Simulation summary

formula; space group; case; theory; remark; result
Fe2AgMg3; P4/mmm; -; DFT-PBEsol; -; "DOS within ~0.2 eV of EF 0.627 states/eV per atom; DOS spin polarization near EF -50.21 %; Hill shear modulus 45.41 GPa; modulus of elasticity (Hill average) 115.1 GPa; C11 170.2 GPa; C12 14.87 GPa"
Ag₅Pt; Cmmm, no. 65; -; AM05; -; DOS within ~0.2 eV of EF 0.272 states/eV per atom
AlCuNiTa; F-43m, no. 216; -; DFT (LDA); -; "DOS within ~0.2 eV of EF 0.473 states/eV per atom; mean Fermi velocity ⟨vF⟩ 4.487 10⁵ m/s; Hill shear modulus 60.14 GPa; modulus of elasticity (Hill average) 164.4 GPa; C11 246.1 GPa; C12 185.3 GPa"
Sc2Ni2Ga; Immm; -; DFT (r2SCAN); -; DOS within ~0.2 eV of EF 0.590 states/eV per atom
TlCrF₆; R-3, no. 148; -; DFT-PBEsol; -; "DOS within ~0.2 eV of EF 0.841 states/eV per atom; DOS spin polarization near EF 100 %; C11 11.77 GPa; C12 6.13 GPa; C13 4.07 GPa; C33 16.34 GPa"
SnSi₃C(11-20); R3m, no. 160; film thickness 7.4 Å; DFT-PBEsol; doubtful: the cell isn't fully relaxed; DOS within ~0.2 eV of EF 0.262 states/eV per atom
Ta3PtN; Pm-3m; -; DFT-PBEsol; -; "DOS within ~0.2 eV of EF 0.716 states/eV per atom; Hill shear modulus 103.3 GPa; modulus of elasticity (Hill average) 276.0 GPa; C11 437.1 GPa; C12 201.5 GPa; C44 94.61 GPa"
Nb4Al; Fmmm; +1.5% uniaxial strain along [001], other dimensions held; SCAN+rVV10; -; DOS within ~0.2 eV of EF 0.933 states/eV per atom
Ni₃Rh₂; Immm, no. 71; -; HSE03; doubtful: the cell isn't fully relaxed; "DOS within ~0.2 eV of EF 0.513 states/eV per atom; DOS spin polarization near EF -54.58 %; largest local spin magnetic moment μ_spin 1.089 Bohr magnetons"
CoFe₃Ta₂; -; (10-10) slab, roughly 12 angstroms thick, using the ordered phase's crystallographic axes, outermost iron atoms replaced by molybdenum; DFT-PBEsol; -; "DOS within ~0.2 eV of EF 1.225 states/eV per atom; DOS spin polarization near EF -5.61 %; largest local spin magnetic moment μ_spin 1.669 Bohr magnetons"
IrRhZnAl; F-43m; -; optB88-vdW; -; "DOS within ~0.2 eV of EF 0.263 states/eV per atom; mean Fermi velocity ⟨vF⟩ 8.849 10⁵ m/s"
Ni₂ZrLaGe₂; P-3m1, no. 164; -; LAK; -; DOS within ~0.2 eV of EF 0.516 states/eV per atom
Mg2Au3Ag4; C2/m; (100) surface, 8.7 Å film; r²SCAN+SOC; -; DOS within ~0.2 eV of EF 0.297 states/eV per atom
SnCoBa₂; R3m, no. 160; -; DFT (r2SCAN); -; "DOS within ~0.2 eV of EF 0.353 states/eV per atom; mean Fermi velocity ⟨vF⟩ 2.537 10⁵ m/s; DOS spin polarization near EF 10.31 %; largest local spin magnetic moment μ_spin 1.899 Bohr magnetons"
Mn₃Cr₂V(101); P4/mmm, no. 123; film thickness 8.0 Å; hybrid DFT (HSE06); -; DOS within ~0.2 eV of EF 0.557 states/eV per atom
Ga₂AlZr; P4/mmm, no. 123; -; r²SCAN+SOC; -; "DOS within ~0.2 eV of EF 0.420 states/eV per atom; mean Fermi velocity ⟨vF⟩ 7.520 10⁵ m/s"